Calculated properties

## Rh5IrB4 (C2/m, No. 12)
DFT (r2SCAN) results
intensity reflection coefficient at 450 nm: 45 %
intensity reflection coefficient at 550 nm: 51 %
intensity reflection coefficient at 633 nm: 58 %
intensity reflection coefficient at 650 nm: 59 %

## Cu3Rh2PtNi2 (Cm, No. 8)
hybrid DFT (HSE06) results
total magnetic moment per atom: 0.51 μB per atom

## CsRbWS4 (P21/m, No. 11)
r2SCAN+rVV10 shifted to the HSE06 gap results
static refractive index n(0): 2.16
optical permittivity ε_opt: 4.68
real refractive index (589 nm): 2.32
static electronic birefringence: 0.036
double refraction for 589 nm light: 0.055
Abbe number Vd: 8.1

## OsOCl2 (Immm, No. 71)
r2SCAN+rVV10 results
in-plane electron effective mass: 0.22 m_e
n-type DOS effective mass: 4.0 m_e
NC (300 K): 2e+20 per cm³
CB1–CB2 separation within the CBM spin channel: 0.00 eV
hole effective mass mp*: 0.37 m_e
in-plane mh*: 0.25 m_e